First-principles data

Q: What does PBEsol give for Ti3CrCN3 (Cm) (remark: another spin order may be lower)?
A: The net moment is 1.56 μB/formula unit.

Task: estimate the r2SCAN+rVV10 result for SrCu$_{3}$Se$_{3}$ (R$\bar{3}$).
Answer: magnetic moment 0.00 μB per formula unit

Task: estimate the r2SCAN result for Ru$_{2}$O$_{2}$F$_{3}$ (C2/c).
Answer: total spin moment 0.00 μB per formula unit

Task: estimate the r2SCAN result for MnInGaAlO$_{6}$ (Pna2$_{1}$).
Answer: net moment 0.00 μB/formula unit